- TiGa3 on an InP(001) substrate: DFT (r2SCAN) interface energy 0.59 J/m^2
- InMg4 [I4/m]: DFT (r2SCAN) mean atomic volume 22.5 Å^3/atom
- I5La2 [P2_1/m]: r2SCAN+rVV10 K0 20 GPa
- BaMg2Zr2O7 [I4/mmm]: DFT (r2SCAN) stiffness coefficient c11 327 GPa, stiffness coefficient c12 105 GPa, stiffness coefficient c13 84.3 GPa, stiffness coefficient c33 236 GPa, stiffness coefficient c44 85.5 GPa, stiffness coefficient c66 98.5 GPa